Computed values

r2SCAN with HSE06 band edges run on Pt1 Ru1 Sn2 Ta2 in #122, tin monovacancy (V_Sn), Δμ at the growth limit of lowest defect ΔH_f (remark: further charges may be stable) finished: energy of defect formation with the Fermi level at the gap centre = 4.50 eV
DFT-r2SCAN run on Ca1 Ge1 S2 in #26 finished: longitudinal e_max = 1.45 C m⁻², maximum d_33 over all directions = 23.3 pC/N, maximum shear piezoelectric coefficient d = 32.1 pC/N, absolute value of the hydrostatic piezoelectric charge coefficient = 25.4 pC/N, largest longitudinal piezoelectric voltage constant = 115 mV m/N, largest squared thickness coupling factor = 11.9 %
DFT-r2SCAN run on ZrMoO5 in C2/c finished: frequency of the strongest IR mode = 410 cm^-1, band strength A of the most intense IR absorption = 2639 km/mol, total infrared intensity = 9904 km/mol, highest longitudinal-optic (LO) polar mode frequency = 974 cm^-1
DFT-HSE06 run on KLaPdO3 in C2/m finished: clamped-ion dielectric permittivity ε(∞) = 4.42, optical refractive index = 2.10, optical anisotropy Δn = 0.348, below-gap reflectance = 0.126, electronic polarisability = 12.2 Å³ per formula unit
DFT-r2SCAN run on NbNi2B2 in Cmc21 finished: imaginary dielectric function ε_2 (interband only) at 3 eV = 14, imaginary dielectric function ε_2 (interband only) at 5 eV = 11
DFT-r2SCAN run on Cu1 Pd1 Se1 in #12 finished: imaginary dielectric function ε_2 (interband only) at 3 eV = 9.4, imaginary dielectric function ε_2 (interband only) at 5 eV = 6.1
DFT-HSE06 run on B4 S7 Sn1 in #31, (100) surface plane, outermost layer half a plane of SnS, subsurface BS2, from the bulk band edges finished: conduction band minimum below the vacuum level = 2.8 eV
DFT-r2SCAN run on Cu1 Te2 V1 in #11 finished: net spin moment = 0.5 μ_B/atom
r2SCAN with HSE06 band edges run on NASICON-type NaHf2(AsO4)3, oxygen monovacancy (V_O), crystallographic site 36f, atomic coordinates (0.01, 0.19, 0.19) (remark: further charges may be stable) finished: ZPL energy for electron capture by the +2 charge state = 4.04 eV, Franck–Condon shift for electron capture at charge +2 = 2.92 eV, mean phonon energy ħω for electron capture at q = +2 = 39 meV, classical ΔE_b for nonradiative electron capture at charge +2 = 0.11 eV, PL band maximum ħω_max for radiative capture of a CBM electron in charge state +2 = 1.12 eV, spectral width of the emission at room temperature (e⁻ capture, initial q = +2) = 1.00 eV
DFT-r2SCAN run on Cs6CaF8 in R-3 finished: density of states effective mass for electrons = 0.59 m0, N_c at room temperature = 1.1e+19 per cm³, energy offset of the second conduction band from the first = 0.89 eV, effective mass of holes = 26 m0, valence band DOS mass = 15 m0, effective valence band density of states (300 K) = 1.4e+21 per cm³
DFT-PBEsol run on Fe4 Ge4 Hf2 Nb1 in #71, ISPIN = 1 finished: density of states within about 0.4 eV of the Fermi energy = 1.004 states/eV per atom, energy relative to the ferromagnetically initialized state = 16.72 meV per Fe atom
DFT-r2SCAN run on Sr3CaMn2O5S2 in I-4m2, at 300 K finished: median free path of the heat carriers = 20 nm, median group speed of heat-conducting phonon modes = 3.1 km/s, median τ_ph (heat carriers) = 6.6 ps